compound  space group  functional  result
Au8Zn2Tl  C2/m  SOGGA11  unit cell volume 400.4 Å³; number of atoms in the cell 22; volume per atom 18.20 Å³
α-beryllia  -  DFT-PBE  unit cell volume (4 atoms) 28.51 Å³
CrHfSe4  P2/m  r²SCAN+rVV10  unit-cell volume (6 atoms) 135.8 Å³
RbAuTe  P6₃/mmc  r²SCAN+rVV10  volume of the unit cell (Z = 2) 196.7 Å³
V₂Mn₄Al₃  P3̄m1  DFT-r2SCAN  unit-cell volume (Z = 1) 125.5 Å³
Hf₂Co₃Si₄  P3̄m1  DFT-r2SCAN  unit cell volume (9 atoms) 134.1 Å³; volume per atom 14.90 Å³
PtPdNi2  P4mm  PET-OMat-S (machine-learned potential)  volume of the unit cell (Z = 1) 52.77 Å³; volume per atom 13.19 Å³
Al₅Sb₃Te₃  Pmm2  DFT-r2SCAN  cell volume (11 atoms) 342.5 Å³; volume per atom 31.14 Å³
Tl₃NpSn₂Se₆  C2/m  r²SCAN+rVV10  volume of the unit cell 692.4 Å³; number of formula units Z 2
Hf₂TiMnAl₃  P6mm  DFT-PBEsol  unit cell volume (Z = 1) 114.3 Å³; volume per atom 16.32 Å³
L12 Pt₃In  Pm3̄m  r²SCAN+SOC  unit-cell volume (4 atoms) 64.63 Å³
CsCdCO3H  P-6m2  DFT-r2SCAN  cell volume (7 atoms) 111.3 Å³
SnSc₂Te₄  R3̄m  r²SCAN+rVV10  cell volume V (hexagonal axes) 645.3 Å³; number of atoms in the cell 21; volume per atom 30.73 Å³
Ge₄C  I4̄m2  revTPSS  unit cell volume 364.7 Å³; number of formula units Z 4
Y₃AsS₆  Cmc2₁  DFT-r2SCAN  volume of the unit cell (40 atoms) 955.2 Å³
MnPdCoNi₅  Pmm2  PW91  unit-cell volume 93.95 Å³; number of atoms in the cell 8; volume per atom 11.74 Å³